First-principles data

Co(101̄0) contact to monolayer h-BN
functional: r²SCAN+rVV10
unrelaxed work of separation W_sep: 0.462 J m-2
equilibrium interlayer distance deq: 2.985 Å
WF of the contact: 4.829 eV
vacuum-level shift ΔE_vac upon sheet adsorption: -1.105 eV

VTe₂ contact to monolayer SnO
functional: r²SCAN+rVV10
unrelaxed work of separation W_sep: 0.226 J m-2
equilibrium interlayer distance deq: 3.79 Å
WF of the contact: 4.82 eV
vacuum-level shift ΔE_vac upon sheet adsorption: -0.136 eV

TiN(110) contact to monolayer GeS
functional: r²SCAN+rVV10
remark: the sheet didn't stay whole
unrelaxed work of separation W_sep: 3.035 J m-2
equilibrium interlayer distance deq: 2.057 Å
WF of the contact: 3.056 eV
vacuum-level shift ΔE_vac upon sheet adsorption: 1.495 eV

Ag(111) contact to monolayer PtTe₂
functional: r²SCAN+rVV10
unrelaxed work of separation W_sep: 0.966 J m-2
equilibrium interlayer distance deq: 2.66 Å
WF of the contact: 4.39 eV

Sb(011̄2) contact to monolayer ZrNCl
functional: r²SCAN+rVV10
unrelaxed work of separation W_sep: 0.287 J m-2
WF of the contact: 4.240 eV

Ni(100) contact to monolayer arsenene
functional: r²SCAN+rVV10
remark: the sheet didn't stay whole
unrelaxed work of separation W_sep: 2.11 J m-2
equilibrium interlayer distance deq: 2.01 Å
WF of the contact: 5.04 eV
vacuum-level shift ΔE_vac upon sheet adsorption: -0.411 eV

Ag(111) contact to monolayer GaTe
functional: r²SCAN+rVV10
unrelaxed work of separation W_sep: 0.631 J m-2
equilibrium interlayer distance deq: 2.75 Å
WF of the contact: 4.28 eV

Bi(011̄2) contact to monolayer MoTe₂
functional: r²SCAN+rVV10
unrelaxed work of separation W_sep: 0.356 J m-2
equilibrium interlayer distance deq: 3.72 Å
WF of the contact: 4.15 eV
vacuum-level shift ΔE_vac upon sheet adsorption: 0.0379 eV

VSe₂ contact to monolayer GaSe
functional: r²SCAN+rVV10
unrelaxed work of separation W_sep: 0.247 J m-2
equilibrium interlayer distance deq: 3.52 Å
WF of the contact: 5.22 eV
vacuum-level shift ΔE_vac upon sheet adsorption: -0.159 eV

VS₂ contact to monolayer TiS₃
functional: r²SCAN+rVV10
unrelaxed work of separation W_sep: 0.309 J m-2
equilibrium interlayer distance deq: 3.291 Å
WF of the contact: 5.667 eV
vacuum-level shift ΔE_vac upon sheet adsorption: -0.139 eV

Y(0001) contact to monolayer SnSe
functional: r²SCAN+rVV10
remark: the sheet didn't stay whole
unrelaxed work of separation W_sep: 3.695 J m-2
WF of the contact: 3.291 eV
vacuum-level shift ΔE_vac upon sheet adsorption: 1.185 eV

monolayer α-In2Se3 (octahedral In down) on Nb2CS2
functional: r²SCAN+rVV10
unrelaxed work of separation W_sep: 0.264 J m-2
equilibrium interlayer distance deq: 3.30 Å
WF of the contact: 5.90 eV
vacuum-level shift ΔE_vac upon sheet adsorption: -1.49 eV

monolayer HfS2 on TiS2
functional: r²SCAN+rVV10
unrelaxed work of separation W_sep: 0.245 J m-2
equilibrium interlayer distance deq: 3.27 Å
WF of the contact: 5.90 eV
vacuum-level shift ΔE_vac upon sheet adsorption: -0.0738 eV

monolayer InSe on Pt(110)
functional: r²SCAN+rVV10
unrelaxed work of separation W_sep: 1.279 J m-2
equilibrium interlayer distance deq: 2.218 Å
WF of the contact: 5.342 eV
vacuum-level shift ΔE_vac upon sheet adsorption: -0.634 eV

As(0001) contact to monolayer ZrS₃
functional: r²SCAN+rVV10
unrelaxed work of separation W_sep: 0.282 J m-2
equilibrium interlayer distance deq: 3.35 Å
WF of the contact: 4.29 eV
vacuum-level shift ΔE_vac upon sheet adsorption: 0.497 eV

monolayer PtSe2 on VTe2
functional: r²SCAN+rVV10
unrelaxed work of separation W_sep: 0.298 J m-2
equilibrium interlayer distance deq: 3.41 Å
WF of the contact: 4.83 eV
vacuum-level shift ΔE_vac upon sheet adsorption: 0.130 eV